Na2MgTeS4 (Imma)
functional: r2SCAN shifted to the HSE06 gap
refractive index at 589 nm (along a): 3.81
refractive index at 589 nm (along b): 3.14
refractive index at 589 nm (along c): 3.45

Li5ReO6 (C2/m), interstitial Li
functional: r2SCAN with HSE06 band edges
remark: further charges may be stable
zero phonon line (hole capture at charge 0): 2.75 eV
relaxation energy (hole capture at charge 0): 0.85 eV
mean phonon energy (hole capture at charge 0): 86 meV
lower bound on the Huang Rhys factor (hole capture at charge 0): 10.0
classical barrier to nonradiative capture (hole capture at charge 0): 1.06 eV
emission peak if radiative (hole capture at charge 0): 1.90 eV

Li₃Fe₂(AsO₄)₃ (P2₁/c)
functional: r2SCAN+U
energy above hull: 8 meV/atom
density: 3.86 g/cm³

Pt₂AuIn₄ (R-3m), (10-11)-oriented surface
functional: DFT-r2SCAN
remark: on (10−11), next to Au and Pt
energy of H2's fragments side by side in r2SCAN: 0.27 eV

TiPtZn₂ (F-43m)
functional: DFT-r2SCAN
plasma frequency: 2.20 eV
rms Fermi velocity: 2.45 ×10⁵ m/s
resistivity times mean free path: 29.7 ×10⁻¹⁶ Ω m²

Li₅Zn₂Ni₃In₅O₁₅ (Imm2)
functional: DFT-HSE06
theoretical least direct gap: 3.37 eV

BaCuV₂O₇ (Pnma)
functional: r2SCAN+U
Curie Weiss temperature: 3.2 K

In₄Ga₅Sn₂ (P2/m)
functional: DFT-r2SCAN
interband ε2 (0.5 eV): 200
interband ε2 (0.75 eV): 126
interband ε2 (1 eV): 88
interband ε2 (1.25 eV): 67
interband ε2 (1.5 eV): 46
interband ε2 (2 eV): 20

In₂Ta₃S₆ (R32)
functional: r2SCAN+rVV10
density: 6.78 g/cm³
energy above competing phases: 9 meV/atom
cohesive energy: 5.47 eV/atom
states at Fermi level: 0.24 per eV per atom

Ta2Sn2S7Se (P3m1)
functional: HSE06+D3(BJ)
bulk modulus: 51 GPa

beta′-arsenic telluride
functional: DFT-HSE06
theoretical least direct gap: 0.66 eV
experiment: As2Te3 (monoclinic, C2/m): band gap = 1.0 eV (0 K)

ordered Cd₀.₂₅Hg₀.₂₅Zn₀.₅Se (P3m1)
functional: Stillinger-Weber (force field)
volume: 25.2 Å³ per atom

NiTe₂/GeS monolayer junction
functional: r2SCAN+rVV10
unrelaxed work of separation: 0.360 J/m²
spacing: 3.185 Å
work function of the contact: 4.653 eV
change of vacuum level on adding the sheet: -0.084 eV

MgS (magnesium sulfide) (F-43m), at a temperature of 300 K
functional: DFT-r2SCAN
cubic forces at classical thermal displacements percent of harmonic: 21
four phonon percent of heat carrying phonons scattering: 12
tunnelling percent of conductivity: 0.00

TiMnFeCo (F-43m), (100)-oriented surface
functional: DFT-r2SCAN
surface energy: 2.16 J/m²

AgRuH₂Cl₈ (P-1)
functional: r2SCAN+rVV10
electrons per atom (filled shells, Cl 3p): 5.3
band centre from the valence band top (filled shells, Cl 3p): -2.73 eV

CsCu₂Br₂Cl (Cmcm)
functional: r2SCAN+rVV10
electron mass (along a): 0.36 m_e
electron mass (along b): 0.40 m_e
electron mass (along c): 0.40 m_e

Ni₄InSe₈ (F-43m)
functional: DFT-r2SCAN
elastic constant (C11): 79.3 GPa
elastic constant (C12): 51.0 GPa
elastic constant (C44): 33.7 GPa

CaMg₂P₂ (P-3m1), at a temperature of 300 K
functional: DFT-r2SCAN
lattice thermal conductivity (a): 8.7 W/(m K)
lattice thermal conductivity (b): 8.7 W/(m K)
lattice thermal conductivity (c): 7.6 W/(m K)

TiFePtGa (F-43m)
functional: DFT-r2SCAN
permittivity at 633 nm (ε1): 5.8
permittivity at 633 nm (ε2): 18

ZnCo₂Cr₂O₈ (P2₁)
functional: PBE+U
lattice constant a: 6.106 Å
lattice constant b: 8.287 Å
lattice constant c: 6.524 Å
β of the conventional cell: 117.5 °

cubic GaAs (110)/tetragonal InGaAs₂ (100) [zincblende (110)] heterointerface, lattice match 3
functional: r2SCAN+rVV10 with dielectric-dependent hybrid r2SCAN band edges
remark: this method missed its lab check
valence offset (film less substrate): -0.12 eV
conduction offset (film less substrate): 0.64 eV

Zr₄PtCu (I422), (100)-oriented surface, 13.3 Å thick film
functional: rev-vdW-DF2
density of states within about 0.2 eV of the Fermi level: 1.103 states/eV per atom

CsFe(SO₄)₂ (P-3)
functional: r2SCAN+U
rms displacement along one axis at 298 K (Cs): 0.147 Å
rms displacement along one axis at 298 K (Fe): 0.090 Å
rms displacement along one axis at 298 K (S): 0.088 Å
rms displacement along one axis at 298 K (O): 0.118 Å